Simulation summary

- KTeO3F [P2_1/c]: r2SCAN+rVV10 formation energy -1.69 eV per atom
- cubic BaZrO3(100) on cubic CdSe(110), fit 2: r2SCAN+rVV10 with HSE06 band edges valence offset (film less substrate) -1.95 eV, conduction offset (film less substrate) 1.34 eV